Crystal & Symmetry & Functional & Result \\
\hline
LaCrB4 & Pbam & r2SCAN & stiffness coefficient c$_{44}$ 191 GPa; stiffness coefficient c$_{55}$ 190 GPa; stiffness coefficient c$_{66}$ 130 GPa \\
Ca$_2$AgO$_3$ & C2/m & r2SCAN & stiffness coefficient c$_{46}$ -11.1 GPa \\
Ba3Rh(BO3)3 & R-3 & r2SCAN & stiffness coefficient c$_{11}$ 135 GPa; stiffness coefficient c$_{12}$ 57.5 GPa; stiffness coefficient c$_{13}$ 74.9 GPa; stiffness coefficient c$_{33}$ 197 GPa; stiffness coefficient c$_{44}$ 49.6 GPa; stiffness coefficient c$_{14}$ 1.0 GPa \\
NiRh3Ge4 & Pm & r2SCAN & stiffness coefficient c$_{44}$ 84.0 GPa; stiffness coefficient c$_{55}$ 100 GPa; stiffness coefficient c$_{66}$ 99.8 GPa; stiffness coefficient c$_{15}$ 0.2 GPa; stiffness coefficient c$_{25}$ -3.9 GPa; stiffness coefficient c$_{35}$ -1.6 GPa \\
Sr$_2$MnGaS$_5$ & P1 & r2SCAN & stiffness coefficient c$_{24}$ 0.0 GPa; stiffness coefficient c$_{25}$ 4.7 GPa; stiffness coefficient c$_{26}$ 0.0 GPa; stiffness coefficient c$_{34}$ 0.0 GPa; stiffness coefficient c$_{35}$ -2.6 GPa; stiffness coefficient c$_{36}$ 0.0 GPa \\
GeNb$_2$O$_6$ & R3 & r2SCAN & stiffness coefficient c$_{15}$ 1.4 GPa \\
Ti$_2$Ru & Cmcm & r2SCAN & stiffness coefficient c$_{11}$ 337 GPa; stiffness coefficient c$_{12}$ 109 GPa; stiffness coefficient c$_{13}$ 89.1 GPa; stiffness coefficient c$_{22}$ 301 GPa; stiffness coefficient c$_{23}$ 127 GPa; stiffness coefficient c$_{33}$ 295 GPa \\
SrCaAg$_2$ & Pmma & r2SCAN & stiffness coefficient c$_{11}$ 54.8 GPa; stiffness coefficient c$_{12}$ 27.9 GPa; stiffness coefficient c$_{13}$ 28.4 GPa; stiffness coefficient c$_{22}$ 43.0 GPa; stiffness coefficient c$_{23}$ 24.1 GPa; stiffness coefficient c$_{33}$ 45.9 GPa \\
Cs$_2$LiAsO$_4$ & Cmc2$_1$ & r2SCAN & stiffness coefficient c$_{11}$ 83.7 GPa; stiffness coefficient c$_{12}$ 19.4 GPa; stiffness coefficient c$_{13}$ 15.6 GPa; stiffness coefficient c$_{22}$ 46.1 GPa; stiffness coefficient c$_{23}$ 21.8 GPa; stiffness coefficient c$_{33}$ 64.9 GPa \\
La$_2$Pt$_8$Sb & Amm2 & r2SCAN & stiffness coefficient c$_{11}$ 249 GPa; stiffness coefficient c$_{12}$ 93.4 GPa; stiffness coefficient c$_{13}$ 146 GPa; stiffness coefficient c$_{22}$ 213 GPa; stiffness coefficient c$_{23}$ 133 GPa; stiffness coefficient c$_{33}$ 208 GPa \\
TiV$_2$Al$_3$ & Cmmm & r2SCAN & stiffness coefficient c$_{11}$ 147 GPa; stiffness coefficient c$_{12}$ 110 GPa; stiffness coefficient c$_{13}$ 76.5 GPa; stiffness coefficient c$_{22}$ 151 GPa; stiffness coefficient c$_{23}$ 92.9 GPa; stiffness coefficient c$_{33}$ 192 GPa \\
Ti4Zn2O & Fd-3m & r2SCAN & stiffness coefficient c$_{11}$ 287 GPa; stiffness coefficient c$_{12}$ 83.0 GPa; stiffness coefficient c$_{44}$ 57.2 GPa \\
VCrAs4 & Cm & r2SCAN & stiffness coefficient c$_{11}$ 239 GPa; stiffness coefficient c$_{12}$ 44.7 GPa; stiffness coefficient c$_{13}$ 30.8 GPa; stiffness coefficient c$_{22}$ 176 GPa; stiffness coefficient c$_{23}$ 52.4 GPa; stiffness coefficient c$_{33}$ 189 GPa \\
CuSeO3 & C2/m & r2SCAN+rVV10 & stiffness coefficient c$_{46}$ -5.4 GPa \\
TaW$_5$ & C2/m & r2SCAN & stiffness coefficient c$_{11}$ 503 GPa; stiffness coefficient c$_{12}$ 192 GPa; stiffness coefficient c$_{13}$ 204 GPa; stiffness coefficient c$_{22}$ 517 GPa; stiffness coefficient c$_{23}$ 193 GPa; stiffness coefficient c$_{33}$ 502 GPa \\
Li$_2$Mg[B$_6$O$_7$(OH)$_6$]$_2$·2H$_2$O & P$\bar{1}$ & r2SCAN+rVV10 & stiffness coefficient c$_{11}$ 83.1 GPa; stiffness coefficient c$_{12}$ 31.5 GPa; stiffness coefficient c$_{13}$ 27.9 GPa; stiffness coefficient c$_{22}$ 70.3 GPa; stiffness coefficient c$_{23}$ 17.1 GPa; stiffness coefficient c$_{33}$ 50.1 GPa \\
SrRh2Al10 & Cmcm & r2SCAN & stiffness coefficient c$_{11}$ 216 GPa; stiffness coefficient c$_{12}$ 59.5 GPa; stiffness coefficient c$_{13}$ 57.7 GPa; stiffness coefficient c$_{22}$ 226 GPa; stiffness coefficient c$_{23}$ 53.6 GPa; stiffness coefficient c$_{33}$ 207 GPa \\
CaSO4·2H2O & C2/c & r2SCAN+rVV10 & stiffness coefficient c$_{44}$ 14.0 GPa; stiffness coefficient c$_{55}$ 24.1 GPa; stiffness coefficient c$_{66}$ 12.5 GPa; stiffness coefficient c$_{15}$ -8.4 GPa; stiffness coefficient c$_{25}$ -5.7 GPa; stiffness coefficient c$_{35}$ -10.2 GPa \\
V6W5Al & Immm & r2SCAN & stiffness coefficient c$_{44}$ 75.1 GPa; stiffness coefficient c$_{55}$ 107 GPa; stiffness coefficient c$_{66}$ 71.8 GPa \\
AgB$_2$PO$_6$ & C2/c & r2SCAN+rVV10 & stiffness coefficient c$_{11}$ 42.6 GPa; stiffness coefficient c$_{12}$ 29.9 GPa; stiffness coefficient c$_{13}$ 19.9 GPa; stiffness coefficient c$_{22}$ 92.8 GPa; stiffness coefficient c$_{23}$ 49.0 GPa; stiffness coefficient c$_{33}$ 159 GPa \\
La$_2$Ni$_6$Al & P$\bar{3}$m1 & r2SCAN & stiffness coefficient c$_{11}$ 173 GPa; stiffness coefficient c$_{12}$ 84.0 GPa; stiffness coefficient c$_{13}$ 73.8 GPa; stiffness coefficient c$_{33}$ 173 GPa; stiffness coefficient c$_{44}$ 35.9 GPa; stiffness coefficient c$_{14}$ 9.9 GPa \\
Y$_6$PS$_5$ & C2/m & r2SCAN & stiffness coefficient c$_{44}$ 78.3 GPa; stiffness coefficient c$_{55}$ 78.0 GPa; stiffness coefficient c$_{66}$ 55.7 GPa; stiffness coefficient c$_{15}$ -31.2 GPa; stiffness coefficient c$_{25}$ 30.8 GPa; stiffness coefficient c$_{35}$ -0.2 GPa \\
Ca$_2$LaCu$_2$GaO$_7$ & P1 & r2SCAN & stiffness coefficient c$_{45}$ -2.0 GPa; stiffness coefficient c$_{46}$ 2.7 GPa; stiffness coefficient c$_{56}$ 1.6 GPa \\
SrTeSe$_3$ & Pnma & r2SCAN+rVV10 & stiffness coefficient c$_{44}$ 27.2 GPa; stiffness coefficient c$_{55}$ 29.4 GPa; stiffness coefficient c$_{66}$ 37.7 GPa \\
Sc$_8$C$_4$O & R$\bar{3}$m & r2SCAN & stiffness coefficient c$_{11}$ 252 GPa; stiffness coefficient c$_{12}$ 65.6 GPa; stiffness coefficient c$_{13}$ 42.3 GPa; stiffness coefficient c$_{33}$ 206 GPa; stiffness coefficient c$_{44}$ 55.5 GPa; stiffness coefficient c$_{14}$ 15.8 GPa \\
Sr2SnSeS3 & Ama2 & r2SCAN+rVV10 and r2SCAN & stiffness coefficient c$_{44}$ 13.5 GPa; stiffness coefficient c$_{55}$ 13.2 GPa; stiffness coefficient c$_{66}$ 21.5 GPa \\
Ba$_3$SrY$_8$Cu$_4$O$_{20}$ & Pm & r2SCAN & stiffness coefficient c$_{11}$ 191 GPa; stiffness coefficient c$_{12}$ 69.2 GPa; stiffness coefficient c$_{13}$ 93.7 GPa; stiffness coefficient c$_{22}$ 293 GPa; stiffness coefficient c$_{23}$ 79.7 GPa; stiffness coefficient c$_{33}$ 243 GPa \\
Ba$_3$Rh$_7$Zn$_2$ & R$\bar{3}$m & r2SCAN & stiffness coefficient c$_{11}$ 162 GPa; stiffness coefficient c$_{12}$ 92.1 GPa; stiffness coefficient c$_{13}$ 79.3 GPa; stiffness coefficient c$_{33}$ 178 GPa; stiffness coefficient c$_{44}$ 34.3 GPa; stiffness coefficient c$_{14}$ 8.1 GPa \\
C$_4$H$_{18}$CaCl$_2$O$_8$ & C2/c & r2SCAN+rVV10 & stiffness coefficient c$_{46}$ -4.9 GPa \\
Ba$_6$TeSe$_3$S$_2$ & C2/m & r2SCAN+rVV10 & stiffness coefficient c$_{11}$ 88.7 GPa; stiffness coefficient c$_{12}$ 14.8 GPa; stiffness coefficient c$_{13}$ 17.0 GPa; stiffness coefficient c$_{22}$ 70.1 GPa; stiffness coefficient c$_{23}$ 36.6 GPa; stiffness coefficient c$_{33}$ 67.3 GPa \\
Sm$_2$RuGe$_2$ & C2/m & r2SCAN & stiffness coefficient c$_{44}$ 55.2 GPa; stiffness coefficient c$_{55}$ 37.4 GPa; stiffness coefficient c$_{66}$ 64.0 GPa; stiffness coefficient c$_{15}$ -9.5 GPa; stiffness coefficient c$_{25}$ -1.7 GPa; stiffness coefficient c$_{35}$ 7.5 GPa \\
Cs2SO4 & Pnma & r2SCAN & stiffness coefficient c$_{44}$ 13.6 GPa; stiffness coefficient c$_{55}$ 13.6 GPa; stiffness coefficient c$_{66}$ 13.7 GPa \\